DFT (PBEsol) gives YCo2SiP (I4mm) a net moment of 0.49 μB/formula unit.

r2SCAN meta-GGA gives Ta16CuS4 (P-42m) a net moment of 0.00 μB/formula unit.

r2SCAN meta-GGA gives SrIn (Pm-3m) a net moment of 0.00 μB/formula unit.

HSE06+D3 predicts that TlSbTe2 (thallium antimony telluride) (R-3m) has a net moment of 0.00 μB/formula unit.

r2SCAN meta-GGA gives Li5(O2)F3 (P-6m2) a net moment of 0.00 μB/formula unit.

r2SCAN meta-GGA predicts that MgBe6C2N2 (R3m) has a net moment of 0.00 μB/formula unit.

PBE0 gives CsSnF5 (P4/mmm) a net moment of 0.00 μB/formula unit.

r2SCAN meta-GGA predicts that SrMgTiO4 (Aem2) has a net moment of 0.00 μB/formula unit.

r2SCAN meta-GGA predicts that LiLuBeAs2 (P3m1) has a net moment of 0.00 μB/formula unit.

r2SCAN meta-GGA gives LiPd2In4 (P4/mmm) a net moment of 0.00 μB/formula unit.

r2SCAN+rVV10 predicts that Cs3RbNp2Te6 (C2/m) has a net moment of 0.00 μB/formula unit.

r2SCAN meta-GGA predicts that AlTiTaN4 (P2/m) has a net moment of 0.00 μB/formula unit.